DFT results

crystal, space group, functional, result, measured
Sr2ScPuO6 (strontium scandium plutonium oxide), "P2_1/c, monoclinic", r2SCAN shifted to the HSE06 gap, static refractive index n(0) 2.03; high-frequency dielectric constant 4.13; real refractive index (589 nm) 2.09; birefringence Δn at long wavelengths 0.018; birefringence value (Δn) at λ = 589 nm 0.021; νd 24, -
DyErY2N4, P2/m, r2SCAN shifted to the HSE06 gap, static refractive index n(0) 2.97; high-frequency dielectric constant 8.79; real refractive index (589 nm) 2.98; birefringence Δn at long wavelengths 0.001; birefringence value (Δn) at λ = 589 nm 0.005; optical absorption edge at 1 μm⁻¹ (direct transitions only) 1.36 eV, -
NaPb2LaBr8 (sodium lead lanthanum bromide), "P2/m, monoclinic", r2SCAN+rVV10 shifted to the HSE06 gap, static refractive index n(0) 2.00; high-frequency dielectric constant 4.01; real refractive index (589 nm) 2.08; birefringence Δn at long wavelengths 0.034; birefringence value (Δn) at λ = 589 nm 0.037; νd 18, -
BaAu2F8, I422, r2SCAN shifted to the HSE06 gap, static refractive index n(0) 1.58; high-frequency dielectric constant 2.50; real refractive index (589 nm) 1.60; birefringence Δn at long wavelengths 0.098; birefringence value (Δn) at λ = 589 nm 0.105; νd 46, -
LaCrO3 (lanthanum chromium oxide), "Imma, orthorhombic", r2SCAN+U shifted to the HSE06 gap, static refractive index n(0) 2.17; high-frequency dielectric constant 4.72; real refractive index (589 nm) 2.22; birefringence Δn at long wavelengths 0.037; birefringence value (Δn) at λ = 589 nm 0.038; νd 35, -
NaZnAsO4, "P6_3, hexagonal", r2SCAN shifted to the HSE06 gap, static refractive index n(0) 1.66; high-frequency dielectric constant 2.75; real refractive index (589 nm) 1.68; birefringence Δn at long wavelengths 0.027; birefringence value (Δn) at λ = 589 nm 0.028; νd 46, -
Ga2Si2O7, "P2_1/c, monoclinic", r2SCAN shifted to the HSE06 gap, static refractive index n(0) 1.69; high-frequency dielectric constant 2.86; real refractive index (589 nm) 1.71; birefringence Δn at long wavelengths 0.032; birefringence value (Δn) at λ = 589 nm 0.033; νd 69, -
C8HN4O2Rb, "P2_1/c, monoclinic", r2SCAN+rVV10 shifted to the HSE06 gap, static refractive index n(0) 1.93; high-frequency dielectric constant 3.71; real refractive index (589 nm) 2.22; birefringence Δn at long wavelengths 0.686; birefringence value (Δn) at λ = 589 nm 1.271; optical absorption edge at 1 μm⁻¹ (direct transitions only) 2.38 eV, -
CsNa5Se3, Cmcm, r2SCAN+rVV10 shifted to the HSE06 gap, static refractive index n(0) 1.98; high-frequency dielectric constant 3.90; real refractive index (589 nm) 2.08; birefringence Δn at long wavelengths 0.028; birefringence value (Δn) at λ = 589 nm 0.036; νd 11, -
Na2TbTmSe4, P2/m, r2SCAN+rVV10 shifted to the HSE06 gap, static refractive index n(0) 2.37; high-frequency dielectric constant 5.62; real refractive index (589 nm) 2.52; birefringence Δn at long wavelengths 0.133; birefringence value (Δn) at λ = 589 nm 0.182; optical absorption edge at 1 μm⁻¹ (direct transitions only) 3.57 eV, -
C16H11FO4, "P-1, triclinic", r2SCAN+rVV10 shifted to the HSE06 gap, static refractive index n(0) 1.85; high-frequency dielectric constant 3.41; real refractive index (589 nm) 1.95; birefringence Δn at long wavelengths 0.421; birefringence value (Δn) at λ = 589 nm 0.573; νd 7.4, -
NASICON-type MgTi4(PO4)6, -, r2SCAN shifted to the HSE06 gap, static refractive index n(0) 1.82; high-frequency dielectric constant 3.31; real refractive index (589 nm) 1.87; birefringence Δn at long wavelengths 0.020; birefringence value (Δn) at λ = 589 nm 0.025; νd 25, -
Li4Sr3As2P2, "Immm, orthorhombic", r2SCAN shifted to the HSE06 gap, static refractive index n(0) 2.75; high-frequency dielectric constant 7.59; real refractive index (589 nm) 3.09; birefringence Δn at long wavelengths 0.163; birefringence value (Δn) at λ = 589 nm 0.024; optical absorption edge at 1 μm⁻¹ (direct transitions only) 1.78 eV, -
BiScSe3 (bismuth scandium selenide), "R3m, rhombohedral", r2SCAN+rVV10 shifted to the HSE06 gap, static refractive index n(0) 3.36; high-frequency dielectric constant 11.3; real refractive index (589 nm) 4.19; birefringence Δn at long wavelengths 0.128; birefringence value (Δn) at λ = 589 nm 0.372; optical absorption edge at 1 μm⁻¹ (direct transitions only) 1.75 eV, -
Ag6Si2O7, "C2/m, monoclinic", r2SCAN shifted to the HSE06 gap, static refractive index n(0) 2.10; high-frequency dielectric constant 4.40; real refractive index (589 nm) 2.24; birefringence Δn at long wavelengths 0.030; birefringence value (Δn) at λ = 589 nm 0.077; optical absorption edge at 1 μm⁻¹ (direct transitions only) 1.98 eV, -
FrPN2, "C2/c, monoclinic", r2SCAN shifted to the HSE06 gap, static refractive index n(0) 1.83; high-frequency dielectric constant 3.36; real refractive index (589 nm) 1.86; birefringence Δn at long wavelengths 0.089; birefringence value (Δn) at λ = 589 nm 0.091; νd 45, -
K3Ca2SbO6, C2/m, r2SCAN shifted to the HSE06 gap, static refractive index n(0) 1.75; high-frequency dielectric constant 3.08; real refractive index (589 nm) 1.78; birefringence Δn at long wavelengths 0.031; birefringence value (Δn) at λ = 589 nm 0.034; νd 41, -
Tl2Np2O7 (thallium neptunium oxide), "C2/m, monoclinic", r2SCAN shifted to the HSE06 gap, static refractive index n(0) 2.15; high-frequency dielectric constant 4.61; real refractive index (589 nm) 2.23; birefringence Δn at long wavelengths 0.208; birefringence value (Δn) at λ = 589 nm 0.243; optical absorption edge at 1 μm⁻¹ (direct transitions only) 3.07 eV, -
chondrodite (Mg5Si2O8F2), -, r2SCAN shifted to the HSE06 gap, static refractive index n(0) 1.58; high-frequency dielectric constant 2.49; real refractive index (589 nm) 1.59; birefringence Δn at long wavelengths 0.017; birefringence value (Δn) at λ = 589 nm 0.018; νd 83, "refractive index 1.582 (at 589 nm, least principal value), size of the birefringence 0.03 (chondrodite)"
RbTlPu2Cl8, P2/m, r2SCAN+rVV10 shifted to the HSE06 gap, static refractive index n(0) 1.69; high-frequency dielectric constant 2.86; real refractive index (589 nm) 1.71; birefringence Δn at long wavelengths 0.094; birefringence value (Δn) at λ = 589 nm 0.102; νd 44, -
NdSmO2(O2), "Cm, monoclinic", r2SCAN shifted to the HSE06 gap, static refractive index n(0) 1.95; high-frequency dielectric constant 3.82; real refractive index (589 nm) 1.98; birefringence Δn at long wavelengths 0.109; birefringence value (Δn) at λ = 589 nm 0.117; νd 44, -
Tl2GeBr2F2, "I4/mmm, tetragonal", r2SCAN shifted to the HSE06 gap, static refractive index n(0) 2.23; high-frequency dielectric constant 4.95; real refractive index (589 nm) 2.35; birefringence Δn at long wavelengths 0.190; birefringence value (Δn) at λ = 589 nm 0.249; νd 13, -
Na3Ba2USe6 (sodium barium uranium selenide), "C2/m, monoclinic", r2SCAN+rVV10 shifted to the HSE06 gap, static refractive index n(0) 2.32; high-frequency dielectric constant 5.37; real refractive index (589 nm) 2.61; birefringence Δn at long wavelengths 0.061; birefringence value (Δn) at λ = 589 nm 0.055; optical absorption edge at 1 μm⁻¹ (direct transitions only) 2.20 eV, -
LaIn2GaBr6 (lanthanum indium gallium bromide), "R3, rhombohedral", r2SCAN+rVV10 shifted to the HSE06 gap, static refractive index n(0) 2.09; high-frequency dielectric constant 4.38; real refractive index (589 nm) 2.19; birefringence Δn at long wavelengths 0.055; birefringence value (Δn) at λ = 589 nm 0.062; νd 14, -
B-type Tb2Si2O7, -, r2SCAN shifted to the HSE06 gap, static refractive index n(0) 1.78; high-frequency dielectric constant 3.16; real refractive index (589 nm) 1.79; birefringence Δn at long wavelengths 0.029; birefringence value (Δn) at λ = 589 nm 0.030; νd 64, -
NaCaPuF6 (sodium calcium plutonium fluoride), "P3, trigonal", r2SCAN shifted to the HSE06 gap, static refractive index n(0) 1.53; high-frequency dielectric constant 2.34; real refractive index (589 nm) 1.54; birefringence Δn at long wavelengths 0.013; birefringence value (Δn) at λ = 589 nm 0.013; νd 83, -
Ni2Sc2O7 (nickel scandium oxide), "Fd-3m, cubic", r2SCAN+U shifted to the HSE06 gap, static refractive index n(0) 2.94; high-frequency dielectric constant 8.62; real refractive index (589 nm) 3.65; optical absorption edge at 1 μm⁻¹ (direct transitions only) 2.01 eV; computed E_onset − Eg 0.01 eV; optical absorption edge at 10 μm⁻¹ (direct transitions only) 2.48 eV, -
MgCr2O7 (magnesium chromium oxide), "P2_1, monoclinic", r2SCAN shifted to the HSE06 gap, static refractive index n(0) 2.04; high-frequency dielectric constant 4.17; real refractive index (589 nm) 2.14; birefringence Δn at long wavelengths 0.051; birefringence value (Δn) at λ = 589 nm 0.046; νd 14, -
MoSAt, F-43m, r2SCAN shifted to the HSE06 gap+SOC, static refractive index n(0) 3.27; high-frequency dielectric constant 10.7; real refractive index (589 nm) 3.99; optical absorption edge at 1 μm⁻¹ (direct transitions only) 1.75 eV; computed E_onset − Eg 0.87 eV; optical absorption edge at 10 μm⁻¹ (direct transitions only) 1.99 eV, -
Sr2LaCu2GaO7, "Ima2, orthorhombic", r2SCAN shifted to the HSE06 gap, static refractive index n(0) 2.14; high-frequency dielectric constant 4.56; real refractive index (589 nm) 2.28; birefringence Δn at long wavelengths 0.307; birefringence value (Δn) at λ = 589 nm 0.445; νd 8.6, -
TlAgTeCl6, "P312, trigonal", r2SCAN shifted to the HSE06 gap+SOC, static refractive index n(0) 2.11; high-frequency dielectric constant 4.46; real refractive index (589 nm) 2.26; birefringence Δn at long wavelengths 0.023; birefringence value (Δn) at λ = 589 nm 0.036; νd 8.5, -
CdTi(PO4)2, "C2/m, monoclinic", r2SCAN shifted to the HSE06 gap, static refractive index n(0) 1.85; high-frequency dielectric constant 3.43; real refractive index (589 nm) 1.90; birefringence Δn at long wavelengths 0.086; birefringence value (Δn) at λ = 589 nm 0.095; νd 26, -